Calculated properties

Compound  Symmetry  observed  Method  Remark  Energy of formation [eV per atom]
Ca3WO6  P21/c  formation enthalpy -2930.5 kJ/mol (298 K)  r²SCAN+rVV10  -  -3.12
TaMoCo<sub>2</sub>  Cmmm  -  HSE06  doubtful: it includes the strain energy of another functional's geometry  0.35
Fe<sub>2</sub>MnSi  Ama2  -  r2SCAN  -  -0.16
MgPbSe2  Pmn21  -  PBEsol  -  -0.76
ThMn3Ni2  P6/mmm  -  r2SCAN  -  -0.23
Mg<sub>2</sub>Zn<sub>3</sub>Ga  Fmmm  -  r2SCAN  -  -0.10
Cs<sub>2</sub>MnVBr<sub>6</sub>  Fm-3m  -  r²SCAN+U+rVV10  -  -1.58
KPrO<sub>2</sub>  R-3m  -  r2SCAN  -  -2.79
LaNi<sub>12</sub>B<sub>6</sub>  Cmc2<sub>1</sub>  -  BLYP  -  -0.34
Ta4AlC3  P63/mmc  -  HSEsol  -  -0.66
ZrV<sub>2</sub>Te<sub>4</sub>  Cm  -  PBEsol  -  -0.52
K<sub>2</sub>EuSiSe<sub>5</sub>  P2<sub>1</sub>/c  -  optB86b-vdW  -  -1.14
HgP<sub>2</sub>  Pna2<sub>1</sub>  -  r2SCAN  -  -0.01
Ca<sub>6</sub>Mg<sub>3</sub>CdAl<sub>2</sub>  I4mm  -  r2SCAN  -  -0.17
Sr<sub>2</sub>CrPt<sub>3</sub>As<sub>4</sub>  P-4m2  -  r2SCAN  -  -0.83
VSnO<sub>4</sub>  I4<sub>1</sub>md  -  PBEsol  -  -2.01